At the r²SCAN level, Ca4IrGa3 (Pmm2) shows a states at the Fermi level per eV per atom of its element (Ca 3d) of 0.32, a states at the Fermi level per eV per atom of its element (Ir 5d) of 0.44, a states at the Fermi level per eV per atom of its element (Ga 4s) of 0.029 and a states at the Fermi level per eV per atom of its element (Ga 4p) of 0.71.
According to r²SCAN, Ni2Rh3Ir2 (P-1) has a states at the Fermi level per eV per atom of its element (Ni 3d) of 1.27, a states at the Fermi level per eV per atom of its element (Rh 4d) of 1.21 and a states at the Fermi level per eV per atom of its element (Ir 5d) of 1.21.